DFT results

Co3Pa2Si (P6_3/mmc) by r²SCAN → mass per unit volume 12.62 g/cm3, decomposition energy (negative if stable) -61 meV per atom, atomisation energy per atom 5.75 eV per atom, total density of states (TDOS) at EF 0.37 per eV per atom
PbCaRb2O4 (C2/m) by r²SCAN → atomic volume 17 Å3/atom
GaPb2F7 (P-1), element: F, temperature: 800, vacancies: 0 by PET-MAD, by classical dynamics (remark: an upper limit) → log₁₀ of the fluorine tracer diffusion coefficient D* (or its upper limit) in the pristine crystal at 800 K, from MD with a universal interatomic potential -6.47 cm²/s, universal-MLIP MD log₁₀(σ) for F ion conduction in the defect-free lattice at T = 800 K (value or upper bound) -1.36 S/cm
gallium(III) antimonide (GaSb), -1% uniaxial strain parallel to [001] by LAK → strain energy 0.664 meV per atom, applied uniaxial stress (σ > 0 for tension) -0.749 GPa
Ni3Mn2Sb2 (I-42d) by r²SCAN → mass per unit volume 8.32 g/cm3, decomposition energy (negative if stable) 68 meV per atom, atomisation energy per atom 3.91 eV per atom, total density of states (TDOS) at EF 0.45 per eV per atom
AlLaSr2O5 (Ima2) by r²SCAN → mass per unit volume 5.39 g/cm3, decomposition energy (negative if stable) 17 meV per atom, atomisation energy per atom 6.14 eV per atom
Na2O (Fm-3m), at 2.5 GPa by PBEsol → computed electronic band gap 2.1 eV
disodium tetratellurite (Na2Te4O9) (P-1) by r²SCAN → E_form -1.3 eV per atom
zirconium(I) chloride (ZrCl) (P-3m1) by vdW-DF3-opt2 → net magnetic moment μ 0.0 μB per atom
Fe2Mo4C (Fd-3m) by r²SCAN → net magnetic moment μ 0.6 μB per atom
Ca3GeAs (Pm-3m) by PW91 → bulk elastic modulus 33 GPa
Li4SrBi2Te (P4/mmm) by r²SCAN+rVV10 → E_form -0.9 eV per atom
barium diazide (Ba(N3)2) (P2_1/m) by r²SCAN+rVV10 → computed direct gap Eg^dir 4.22 eV
Pt3Zn2O8 (C2/m) by r²SCAN → mass per unit volume 8.99 g/cm3, decomposition energy (negative if stable) 127 meV per atom, atomisation energy per atom 4.11 eV per atom
IrRhCu6 (P-6m2) by MACE-MPA-0 (machine-learned potential) → atomic volume 13 Å3/atom
WZnO2Cl4 (Cm) by optB86b-vdW → E_form -1.6 eV per atom
ScCaSiH (P-6m2) by PBEsol → E_form -0.5 eV per atom
Ca4PBiO (I4mm), ε_biax = +0.5% in the (100) plane by HSE06@PBE → computed minimum vertical band gap 2.041 eV
AlNi2Ho2 (Immm) by r²SCAN (remark: 4f moments left out) → net magnetic moment μ 0.0 μB per atom
Sn3Th5B (P6_3/mcm) by r²SCAN → mass per unit volume 9.95 g/cm3, decomposition energy (negative if stable) -9 meV per atom, atomisation energy per atom 5.68 eV per atom, total density of states (TDOS) at EF 0.77 per eV per atom
GaInS2, two-dimensional structure, bilayer, 0° twist, S atop Ga by PBE+D3(BJ) → interlayer binding energy Eb of the two sheets 0.283 J/m²
rock-salt calcium monotelluride, under an applied pressure of 1.5 GPa by LDA → hole effective mass (harmonic mean over directions) 0.277 m₀
InAs–GaAs alloy (47% GaAs) doped with Cd to 10^18.45 cm⁻³, grown at 800 °C, anion share 0.2 and a hydrogen partial pressure of 10^−1 bar, with a post-growth anneal at 400 °C by VASP (PBEsol) → log₁₀ of the free-hole density nh in cm⁻³ 18.53, acceptor binding energy 0.0203 eV, log10 of the compensating charge concentration in cm⁻³ 13.22, solute supersaturation Δμ -0.411 eV
TiK2O2F2 (Fmm2) by r²SCAN+rVV10 → mass per unit volume 3.25 g/cm3, decomposition energy (negative if stable) 24 meV per atom, atomisation energy per atom 5.17 eV per atom
mercury(I) iodide (HgI) (R-3m) by HSE06+D3 → E_form -0.2 eV per atom; vs experimental value: Hg2I2 (I4/mmm): formation enthalpy -120.9 kJ/mol (298 K)
TlCsO2 (R-3m) by r²SCAN, averaged at 300 K → direction-averaged hole mass 2.10 m₀
HgCdS2 (Cm) by Stillinger-Weber (force field) → mixing enthalpy with respect to P63mc CdS and P63mc HgS 0.060 meV per atom
Ti2KCl6 (P-31m) by rev-vdW-DF2 (remark: the magnetic order is undecided) → maximum magnetic moment on an individual atom 1.10 μ_B, saturation magnetic polarisation Js 0.15 T, energy by which FM order is favored over the best competing order 0.0 meV per magnetic atom
InFeLi2O4 (Pm), transition: Néel by r²SCAN fit to orders, mean field → mean-field Néel temperature T_N from energy mapping 688 K
Li2GeN2 (P21/c) by r²SCAN+rVV10 → bulk elastic modulus 92 GPa
Ca3SiO4I2 (P-1) by r²SCAN → E_form -2.9 eV per atom
NiGa (P213) by PBE → mass per unit volume 8.37 g/cm3, decomposition energy (negative if stable) -2 meV per atom, atomisation energy per atom 4.09 eV per atom, total density of states (TDOS) at EF 0.37 per eV per atom